Within r2SCAN+rVV10 with dielectric-dependent hybrid r2SCAN band edges, the ZnSiAs2(110)/CuInS2(110) interface (remark: not checked against measurements) is found to have a valence offset (film less substrate) of 0.35 eV and a conduction offset (film less substrate) of 0.97 eV.

Within PET-OMAD-S (machine-learned potential), Al4P2AsSb (#160) is found to have a lowest optical phonon at the zone centre (negative if imaginary) of 49.77 cm⁻¹, a mean lattice thermal conductivity at 300 K of 20.65 W/(m K), a lattice thermal conductivity across the c axis at 300 K of 26.22 W/(m K) and a mean lattice thermal conductivity at 300 K with a single isotope of each element of 20.77 W/(m K).

Within r2SCAN + SOC, CB electrons in Rb6OBr4 (#167) is found to have a Seebeck coefficient at 900 K (doping 1e+18 per cm³) of -517 μV/K, a Seebeck coefficient at 900 K (doping 1e+19 per cm³) of -321 μV/K and a Seebeck coefficient at 900 K (doping 1e+20 per cm³) of -143 μV/K.

A vacancy of Hf next to interstitial H in HfZrO4 (Pc) (an ordered alloy) was studied in HSE (remark: the host may rearrange around v_Hf–H_i(+2); a lower state of v_Hf–H_i(+2) may be missing), where its net spin moment (charge +2) equals 1 μB.

Fe2Ru3Ga (P4/mmm) (double counting: fixed, kelvin: 600) was studied in r2SCAN+DMFT at 600 K with a fixed double counting, where its magnetic ions' share of the states at the poorer edge of the gap by DMFT, taken as 0 if there is no gap or a wide band sets it equals 0.00 %.

amorphous aluminum silicon oxynitride (Al0.6Si0.4O1.093N0.404) was studied in r2SCAN+rVV10 (remark: a learned potential made the glass), where its electronic dielectric constant equals 3.00 and its static dielectric constant equals 7.92.

MgTiCoNi (F-43m) was studied in r2SCAN + SOC, where its orbital moments (spins along c, Co) equals 0.043 μB, its orbital moments (spins along c, Ni) equals 0.020 μB, its orbital moments (spins along a, Co) equals 0.044 μB and its orbital moments (spins along a, Ni) equals 0.009 μB.

Within HSE06 + SOC, Al0.5Ga0.5P0.5625Sb0.4375/Ge on Cd0.625Mg0.375S(110) is found to have a hole barrier from the first layer into the second of -0.712 eV, a computed first layer's gap of 1.47 eV and a computed second layer's gap of 0.239 eV.